Computed values

DFT (PBEsol) run on Ac-Os compound Ac₃Os (space group P3̄m1) finished: net magnetic moment = 0.00 μB per formula unit
r2SCAN meta-GGA run on LiCoSbO₄ (space group Imma) finished: net magnetic moment = 0.00 μB per formula unit
r2SCAN meta-GGA run on MoClI₃ (space group P6₃mc) (remark: another spin order may be lower) finished: net magnetic moment = 2.0 μB per formula unit
PBEsol+SOC run on IrWO₄ (iridium tungsten oxide) (space group I4₁md) finished: net magnetic moment = 0.00 μB per formula unit
r2SCAN meta-GGA run on Mg-Gd-Ag compound MgGdAg (space group P6̄2m) (remark: not the ground state; doubtful: it relaxed to a cell whose proportions differ from the given one's by over 8%) finished: net magnetic moment = 8.11 μB per formula unit
r2SCAN meta-GGA run on IrAg (space group R-3m) finished: net magnetic moment = 0.00 μB per formula unit
DFT (PBEsol) run on CsLuMn2O6 (space group P-6m2) (remark: another spin order may be lower) finished: net magnetic moment = 5.69 μB per formula unit
r²SCAN+rVV10 run on Cu3VSe4 (space group P-43m) finished: net magnetic moment = 0.00 μB per formula unit
HSE06 hybrid DFT run on GdYMn2Fe2Si4 (space group C222) (remark: another spin order may be lower) finished: net magnetic moment = 20.33 μB per formula unit
r2SCAN meta-GGA run on Ta11Rh4 (space group P42/mnm) finished: net magnetic moment = 0.00 μB per formula unit
DFT-LDA run on Mn2Ir3Zn (space group P4/mmm) (remark: not the ground state) finished: net magnetic moment = 0.57 μB per formula unit
r²SCAN+rVV10 run on Na₃Au(N₃)₂ (space group P3̄m1) finished: net magnetic moment = 0.00 μB per formula unit
r2SCAN meta-GGA run on Ti₂CrMnO₆ (titanium chromium manganese oxide) (space group P1) finished: net magnetic moment = 1.0 μB per formula unit
r2SCAN meta-GGA run on Li₁₅MnO₈ (lithium manganese oxide) (space group Pmm2) finished: net magnetic moment = 2.00 μB per formula unit
r2SCAN meta-GGA run on Zr6CoGa2 (space group P-62m) finished: net magnetic moment = 1.46 μB per formula unit
r²SCAN+U run on K₂WF₇ (potassium tungsten fluoride) (space group C2/c) finished: net magnetic moment = 1.0 μB per formula unit
DFT (PBE) run on YAuGa (space group Pnma) finished: net magnetic moment = 0.00 μB per formula unit
r2SCAN meta-GGA run on Fe-Au compound Fe₂Au (space group I4₁/amd) finished: net magnetic moment = 6.05 μB per formula unit
r²SCAN+rVV10 run on Cd₃ZnTe₄ (cadmium zinc telluride) (space group Pmn2₁) finished: net magnetic moment = 0.00 μB per formula unit
r2SCAN meta-GGA run on Cs-Sr-Tl-Pb compound Cs₃SrTlPb₃ (space group C2/m) finished: net magnetic moment = 0.00 μB per formula unit
r²SCAN+rVV10 run on CaZrTeO₆ (space group P312) finished: net magnetic moment = 0.00 μB per formula unit
HSE06 hybrid DFT run on Ru2CoAl2 (space group I4/mmm) (remark: another spin order may be lower) finished: net magnetic moment = 2.75 μB per formula unit
r2SCAN meta-GGA run on LaWRu₄Ge₃ (lanthanum tungsten ruthenium germanide) (space group I4mm) finished: net magnetic moment = 0.00 μB per formula unit
r2SCAN meta-GGA run on YFe4P2 (space group P42/mnm) finished: net magnetic moment = 10.30 μB per formula unit
r²SCAN+rVV10 run on Ca₂HgSe₃ (calcium mercury selenide) (space group Cc) finished: net magnetic moment = 0.00 μB per formula unit
r2SCAN meta-GGA run on K₃MnO₃I (space group P6₃/m) finished: net magnetic moment = 0.00 μB per formula unit
r2SCAN meta-GGA run on Hf-Mn-Fe compound Hf₅Mn₆Fe₄ (space group I4₁/a) finished: net magnetic moment = 11.67 μB per formula unit
rVV10 run on MoPt₃S₈ (molybdenum platinum sulfide) (space group C2/m) (remark: not the ground state) finished: net magnetic moment = 1.87 μB per formula unit
r2SCAN meta-GGA run on LaSiO2N (space group C2/c) finished: net magnetic moment = 0.00 μB per formula unit
r2SCAN meta-GGA run on ZrCr₅P₃ (zirconium chromium phosphide) (space group P2₁/m) (remark: the magnetic order is undecided) finished: net magnetic moment = 0.00 μB per formula unit
r²SCAN+rVV10 run on Na3Cl (space group P4/mmm) finished: net magnetic moment = 0.00 μB per formula unit
r2SCAN meta-GGA run on CaMnFeGe2 (space group I-4m2) finished: net magnetic moment = 0.00 μB per formula unit